Formula  Functional  Remark  κ$_L$ along a at 300 K (HSE06, BTE) [W m⁻¹ K⁻¹]  Phononic thermal conductivity κ$_{ph}$ parallel to the crystallographic b axis at 300 K from the BTE at the HSE06 level [W m⁻¹ K⁻¹]  Component of the lattice thermal conductivity tensor along c at 300 K (DFT-HSE06, BTE) [W m⁻¹ K⁻¹]  HSE06-BTE average κ$_{lat}$ at 300 K with no isotope scattering [W m⁻¹ K⁻¹]  κ$_{ph}$ at 300 K along the most thermally conductive direction, from the BTE at the HSE06 level [W m⁻¹ K⁻¹]
cobalt blue (CoAl$_2$O$_4$)  HSE06  without scattering by spins  30.96  30.96  30.96  31.02  30.96